| Crystal | Symmetry | Theory | Remark | Result |
|---|---|---|---|---|
| Sr2AgSb | Fm-3m | r²SCAN | - | cell volume (16 atoms) 500.6 Å³; volume per atom 31.29 Å³ |
| antifluorite Ir2P | - | r²SCAN | - | cell volume V (12 atoms) 171.6 Å³; volume per atom 14.30 Å³ |
| Mo1 O6 W1 | Pm, no. 6 | rev-vdW-DF2 | - | cell volume V 101.8 Å³; number of formula units Z 1; volume per atom 12.73 Å³ |
| Co8 Cr1 Mo1 | P4/m, no. 83 | r²SCAN | doubtful | volume of the conventional unit cell (10 atoms) 114.8 Å³; volume per atom 11.48 Å³ |
| Ba3In2Ge4 | C2/m | GGA-PBEsol | - | cell volume V (18 atoms) 506.9 Å³ |
| Co8 Ni1 | I4/mmm, no. 139 | EAM (force field) | - | conventional cell volume (18 atoms) 200.5 Å³; volume per atom 11.14 Å³ |
| Al6 Co1 Cu3 | P3m1, no. 156 | r²SCAN+rVV10 | - | volume of the conventional unit cell (10 atoms) 141.0 Å³ |
| GdIn3 | Pm-3m | LAK | - | unit cell volume 106.3 Å³; number of atoms in the cell 4; volume per atom 26.58 Å³ |
| Cr1 F6 Hf1 | I4/mmm, no. 139 | SevenNet-0 (machine-learned potential) | - | conventional cell volume (16 atoms) 285.4 Å³ |
| Mn3 S1 Te2 | Imm2, no. 44 | GGA-PBEsol | not the ground state | unit cell volume 318.9 Å³; number of atoms in the cell 12 |
| auricupride (Cu3Au) | - | GGA-PBE | - | unit-cell volume (4 atoms) 54.68 Å³ |
| CoPd2Ni | Pmmm | LDA | - | unit cell volume (Z = 1) 48.92 Å³ |
| Sr4AgAu3 | Pmm2 | r²SCAN | - | unit-cell volume 239.6 Å³; number of atoms in the cell 8 |
| B1 P1 | P6_3/mmc, no. 194 | LDA | - | volume of the conventional unit cell 62.17 Å³; number of atoms in the cell 4 |
| F6 K2 Li1 Rh1 | Fm-3m, no. 225 | GGA-PBEsol | - | unit cell volume 515.5 Å³; number of formula units Z 4 |
| Mo1 Ru2 | C2/m, no. 12 | GGA-PBEsol | - | unit cell volume 167.8 Å³; number of atoms in the cell 12 |
| Hf3Ni3Sb4 | I-43d | HSE06 | - | unit-cell volume 734.4 Å³; number of atoms in the cell 40 |
| yavapaiite-type BaSnP2O8 | - | GGA-PBEsol | - | unit cell volume (Z = 2) 341.2 Å³ |
| Al3 Cu6 Nb1 Ti2 | P4/mmm, no. 123 | GGA-PBEsol | - | cell volume V 161.2 Å³; number of formula units Z 1; volume per atom 13.44 Å³ |
| Al1 As4 Ga1 In2 | R3m, no. 160 | PET-OMAD-S (machine-learned potential) | - | conventional cell volume (hexagonal axes) 611.7 Å³; number of formula units Z 3 |
| Au1 Br1 Cs3 I1 | Imm2, no. 44 | r²SCAN+SOC | - | unit cell volume (12 atoms) 625.2 Å³ |
| Cl6 Cs1 Li2 Tl1 | Cm, no. 8 | r²SCAN+rVV10 | - | unit cell volume 563.4 Å³; number of formula units Z 2 |
| sulvanite-type Cu3TaTe4 | - | r²SCAN+rVV10 | - | cell volume V 205.6 Å³; number of atoms in the cell 8 |
| Al2 Ga1 O6 Sc1 | R3, no. 146 | GGA-PBEsol | - | unit cell volume (hexagonal axes) 287.6 Å³; number of formula units Z 3 |